When SrIr3Si7 (strontium iridium silicide) in R-3c is calculated with r2SCAN, the states at the Fermi level per eV per atom of its element (Sr 4d) is 0.20, the states at the Fermi level per eV per atom of its element (Ir 5d) is 0.20 and the states at the Fermi level per eV per atom of its element (Si 3p) is 0.20. When ScGa2N3 (scandium gallium nitride) in Immm (lattice parameters set to ScIn2N3 values) is calculated with r2SCANh, the theoretical band gap is 1.31 eV.